{"formula": "Cl₃HLa₂", "sg": "C2/m, monoclinic", "xc": "r2SCAN+rVV10 shifted to the HSE06 gap", "zero-frequency electronic refractive index": 3.09, "high-frequency dielectric constant": 9.53, "refractive index at a wavelength of 589 nm": 2.18, "birefringence in the long-wavelength limit": 0.697, "Δn(589 nm)": 0.432, "threshold energy for direct absorption of 1 per micrometer [eV]": 0.70}
{"formula": "AgO₈W₂Y", "sg": "C2/m, monoclinic", "xc": "r2SCAN shifted to the HSE06 gap", "zero-frequency electronic refractive index": 2.14, "high-frequency dielectric constant": 4.57, "refractive index at a wavelength of 589 nm": 2.19, "birefringence in the long-wavelength limit": 0.041, "Δn(589 nm)": 0.048, "constringence": 29}
{"formula": "CaN₂OW", "sg": "Pmc2₁, orthorhombic", "xc": "r2SCAN shifted to the HSE06 gap", "zero-frequency electronic refractive index": 2.66, "high-frequency dielectric constant": 7.07, "refractive index at a wavelength of 589 nm": 2.90, "birefringence in the long-wavelength limit": 0.402, "Δn(589 nm)": 0.603, "threshold energy for direct absorption of 1 per micrometer [eV]": 2.64}
{"formula": "KNd₃Te₈", "sg": "P2₁/c, monoclinic", "xc": "r2SCAN+rVV10 shifted to the HSE06 gap", "zero-frequency electronic refractive index": 4.21, "high-frequency dielectric constant": 17.7, "birefringence in the long-wavelength limit": 2.212, "Δn(589 nm)": 0.707, "threshold energy for direct absorption of 1 per micrometer [eV]": 1.06}
{"formula": "C₁₀H₁₈F₆N₄Si", "sg": "P2₁/c, monoclinic", "xc": "r2SCAN+rVV10 shifted to the HSE06 gap", "zero-frequency electronic refractive index": 1.59, "high-frequency dielectric constant": 2.52, "refractive index at a wavelength of 589 nm": 1.61, "birefringence in the long-wavelength limit": 0.196, "Δn(589 nm)": 0.211, "constringence": 45}
{"formula": "K₂LaNpO₆", "sg": "Fm-3m, cubic", "xc": "r2SCAN shifted to the HSE06 gap", "zero-frequency electronic refractive index": 1.98, "high-frequency dielectric constant": 3.93, "refractive index at a wavelength of 589 nm": 2.05, "constringence": 20, "threshold energy for direct absorption of 1 per micrometer [eV]": 4.13, "computed absorption onset relative to the band gap [eV]": 0.97}
{"formula": "F₁₀HgPb₄", "sg": "R-3m, rhombohedral", "xc": "r2SCAN shifted to the HSE06 gap", "zero-frequency electronic refractive index": 1.80, "high-frequency dielectric constant": 3.23, "refractive index at a wavelength of 589 nm": 1.83, "birefringence in the long-wavelength limit": 0.016, "Δn(589 nm)": 0.019, "constringence": 33}
{"formula": "Br₃Ca₂EuSb", "sg": "P4/mmm, tetragonal", "xc": "r2SCAN+rVV10 shifted to the HSE06 gap", "zero-frequency electronic refractive index": 2.20, "high-frequency dielectric constant": 4.84, "refractive index at a wavelength of 589 nm": 2.12, "birefringence in the long-wavelength limit": 0.064, "Δn(589 nm)": 0.027, "threshold energy for direct absorption of 1 per micrometer [eV]": 1.64}